Computed values

Within r2SCAN+D3(BJ)-ATM, Ca2ZnO3 (Pnma) is found to have a lowest optical phonon at the zone centre (negative if imaginary) of 79.61 cm⁻¹, a mean electronic relative permittivity of 3.800 and a long-wavelength refractive index (mean over directions) of 1.949.